First-principles data

Task: estimate the PET-OMAD-S+D3(BJ) (machine-learned potential) result for MgCd$_{2}$SeTe$_{2}$ (Imm2).
Answer: unit cell volume 365.2 Å³ and number of formula units Z 2

Q: What does r2SCAN+rVV10 give for Tl$_{8}$Br$_{4}$Cl$_{3}$F (C2/m)?
A: The unit cell volume is 1038 Å³, the number of atoms in the cell is 32 and the volume per atom is 32.43 Å³.

Task: estimate the PBEsol+D3(BJ) result for KCaP (P4/nmm).
Answer: unit cell volume 172.9 Å³ and number of formula units Z 2

Task: estimate the SevenNet-0 (machine-learned potential) result for MgAl$_{2}$GeN$_{4}$ (Pm).
Answer: unit cell volume (Z = 1) 90.94 Å³

Task: estimate the r2SCAN meta-GGA result for Li$_{2}$SiS$_{3}$ (Imm2).
Answer: unit cell volume 230.3 Å³ and number of atoms in the cell 12

Q: What does PET-OMat-S (machine-learned potential) give for Mn$_{2}$FeIr$_{2}$CoGa$_{2}$ (P-4m2)?
A: The unit cell volume (Z = 1) is 103.6 Å³.

Q: What does DFT (PBEsol) give for Sn3Si5 (Pm)?
A: The unit cell volume is 199.4 Å³ and the number of atoms in the cell is 8.

Q: What does r2SCAN meta-GGA give for La$_{3}$YCo (C2/m)?
A: The unit cell volume is 637.2 Å³, the number of formula units Z is 4 and the volume per atom is 31.86 Å³.

Q: What does r2SCAN meta-GGA give for SrZrO$_{3}$ (SZO) (Pnma)?
A: The unit cell volume is 278.6 Å³ and the number of atoms in the cell is 20.

Task: estimate the PET-OMat-S (machine-learned potential) result for Co$_{2}$PdNi$_{2}$ (C2/m).
Answer: unit cell volume (10 atoms) 118.0 Å³

Task: estimate the PET-OMAD-S (machine-learned potential) result for KSb (P2$_{1}$/c).
Answer: unit cell volume 595.7 Å³ and number of atoms in the cell 16

Task: estimate the vdW-DF2 result for InBi (indium bismuthide) (Pmmn).
Answer: unit cell volume (4 atoms) 144.7 Å³

Q: What does r2SCAN meta-GGA give for Sc$_{8}$OsAg$_{2}$ (C2/m)?
A: The unit cell volume is 473.0 Å³ and the number of formula units Z is 2.

Q: What does HSE06 hybrid DFT give for SrAg2In (F-43m)?
A: The unit cell volume (16 atoms) is 397.7 Å³.

Q: What does r2SCAN meta-GGA give for Hf$_{5}$Pb (P-62m)?
A: The unit cell volume is 134.4 Å³ and the number of atoms in the cell is 6.

Q: What does rVV10 give for SOI$_{2}$ (P2$_{1}$/m)?
A: The unit cell volume is 238.8 Å³ and the number of formula units Z is 2.

Q: What does HSE06 hybrid DFT give for Cd$_{2}$Hg$_{2}$ZnS$_{5}$ (Cm)?
A: The unit cell volume is 488.9 Å³ and the number of formula units Z is 2.

Task: estimate the vdW-DF-cx result for InTe (P63/mmc).
Answer: unit cell volume (Z = 4) 284.8 Å³

Q: What does r2SCAN+D3(BJ)-ATM give for HfSe2IBr (C2)?
A: The unit cell volume is 609.7 Å³ and the number of atoms in the cell is 20.

Q: What does optB86b-vdW give for InGaN2 (I-42d)?
A: The unit cell volume (16 atoms) is 216.1 Å³ and the volume per atom is 13.51 Å³.

Q: What does DFT-LDA give for GeSSe (P3m1)?
A: The unit cell volume (6 atoms) is 120.1 Å³.

Task: estimate the GFN1-xTB (tight binding) result for ordered Ge$_{0.875}$Si$_{0.125}$ (Amm2).
Answer: unit cell volume (16 atoms) 384.7 Å³

Task: estimate the PET-OMAD-S (machine-learned potential) result for MgCdSe$_{2}$ (P3m1).
Answer: unit cell volume 108.7 Å³ and number of formula units Z 1

Q: What does DFT (PBE) give for KNbO$_{3}$ (potassium niobium oxide) (Pm-3m)?
A: The unit cell volume is 65.47 Å³, the number of formula units Z is 1 and the volume per atom is 13.09 Å³.

Task: estimate the HSE06 hybrid DFT result for MoGa$_{6}$ (Fm-3m).
Answer: unit cell volume (Z = 4) 473.8 Å³

Q: What does DFT (PBE) give for ZrTaCH (P-3m1)?
A: The unit cell volume is 95.20 Å³ and the number of atoms in the cell is 8.

Q: What does DFT (PBEsol) give for MgHg3Se4 (Fmm2)?
A: The unit cell volume is 904.8 Å³ and the number of formula units Z is 4.

Task: estimate the rev-vdW-DF2 result for WCrP$_{2}$Cl$_{2}$ (P-6m2).
Answer: unit cell volume 97.65 Å³, number of atoms in the cell 6 and volume per atom 16.28 Å³

Q: What does PET-OMAD-S (machine-learned potential) give for IrCu$_{5}$Al (R3m)?
A: The unit cell volume (hexagonal axes, 21 atoms) is 259.8 Å³ and the volume per atom is 12.37 Å³.

Q: What does SOGGA give for Sr$_{4}$Al$_{5}$La (P4/mmm)?
A: The unit cell volume (10 atoms) is 285.2 Å³.

Task: estimate the HSE06 hybrid DFT result for Fe$_{6}$Ga$_{2}$N (Fm-3m) (remark: doubtful).
Answer: unit cell volume (Z = 4) 451.0 Å³

Task: estimate the DFT-LDA result for C15 HfV$_{2}$ (Fd-3m).
Answer: unit cell volume (Z = 8) 364.0 Å³ and volume per atom 15.17 Å³